{"compound": "orthorhombic strontium bismuth tantalate", "space_group": "Cmc21", "system": "lithium atom occupying a strontium lattice site", "method": "r2SCAN with HSE06 band edges", "unpaired electrons (charge +1)": 0.00, "unpaired electrons (charge 0)": 1, "unpaired electrons (charge -1)": 0.00}
{"compound": "Sr2Co2O5", "space_group": "P4/mmm", "method": "r²SCAN", "energy of formation [eV/atom]": -2.04}
{"compound": "ScMoB2", "space_group": "Amm2", "method": "r²SCAN", "elastic constant (C11) [GPa]": 473, "elastic constant (C12) [GPa]": 110, "elastic constant (C13) [GPa]": 115, "elastic constant (C22) [GPa]": 433, "elastic constant (C23) [GPa]": 116, "elastic constant (C33) [GPa]": 294}
{"compound": "La2PdPt4Sn3", "space_group": "P-4m2", "method": "r²SCAN", "mean Bader charge (La) [e]": 1.68, "mean Bader charge (Pd) [e]": -0.37, "mean Bader charge (Pt) [e]": -1.14, "mean Bader charge (Sn) [e]": 0.52}
{"compound": "Sr2PdPt4Si3", "space_group": "P-4m2", "method": "r²SCAN", "width of hyperbolic range [eV]": 0.00, "mean interband ε2 from 800 to 2500 nm": 32}
{"compound": "CsHg2VCl8", "space_group": "P-1", "method": "r2SCAN+rVV10", "volume [Å³/atom]": 28.3}
{"compound": "Ba2NdInS5", "space_group": "Cmc21", "method": "r2SCAN+rVV10", "energy of formation [eV/atom]": -2.03}
{"compound": "Sm3NiGaS7", "space_group": "P63", "method": "r²SCAN", "isochoric specific heat at 298 K [J/(g K)]": 0.341}
{"compound": "Sr2NiSi2", "space_group": "C2/m", "method": "r²SCAN", "mean interband ε2 from 800 to 2500 nm": 15}
{"compound": "BaMoO3", "space_group": "Cm", "method": "r2SCAN+U shifted to the HSE06 gap", "calculated onset above band gap [eV]": 0.21, "onset of direct absorption at 10 per μm [eV]": 1.50, "direct absorption at 589 nm [per μm]": 14, "efficiency of an ideal solar cell 0.5 μm thick by direct absorption [%]": 25.4}
{"compound": "ZrSe5", "space_group": "Cmcm", "system": "(010) surface plane, outermost layer 2 Se, subsurface ZrSe", "method": "r2SCAN+rVV10", "outer atoms move out from slab middle (Se) [Å]": 0.01}
{"compound": "Ba2TiTaS6", "space_group": "R-3m", "method": "r2SCAN shifted to the HSE06 gap", "refractive index at 589 nm (across c)": 3.23, "refractive index at 589 nm (along c)": 2.00}
{"compound": "Zn3In2Se6", "space_group": "R3", "system": "selenium vacancy, site at 0 0 0.3, multiplicity 3, Wyckoff letter a", "method": "HSE06", "remark": "further charges may be stable", "transition level above valence band (+2/0) [eV]": 1.19, "transition level below conduction band (+2/0) [eV]": 0.70}
{"compound": "Ca2SiS4", "space_group": "Pnma", "system": "electrons", "method": "HSE06 + SOC", "Seebeck coefficient at 600 K (doping 1e+18 per cm³) [μV/K]": -639, "Seebeck coefficient at 600 K (doping 1e+19 per cm³) [μV/K]": -440, "Seebeck coefficient at 600 K (doping 1e+20 per cm³) [μV/K]": -244, "Seebeck coefficient at 600 K (doping 1e+21 per cm³) [μV/K]": -74}
{"compound": "Al2SnSi3O11", "space_group": "P1", "method": "optB88-vdW", "remark": "doubtful: it includes the strain energy of another functional's geometry", "energy of formation [eV/atom]": -2.72}
{"compound": "Sr5As2P6", "space_group": "C2/m", "system": "positive charge carriers (holes)", "method": "r2SCAN + SOC", "remark": "The undoped crystal's own electrons and holes change the coefficient by 10 μV/K or more up to 10¹⁸ per cm³ at 900 K, and the second set's often at heavier doping and lower temperature too. Those values hang on the gap, and on giving electrons and holes the same relaxation time. r2SCAN usually makes a gap too narrow. HSE06 gives these bands a gap of 1.70 eV", "Seebeck coefficient at 300 K (doping 1e+18 per cm³) [μV/K]": 541, "Seebeck coefficient at 300 K (doping 1e+19 per cm³) [μV/K]": 344, "Seebeck coefficient at 300 K (doping 1e+20 per cm³) [μV/K]": 162, "Seebeck coefficient at 300 K (doping 1e+21 per cm³) [μV/K]": 56}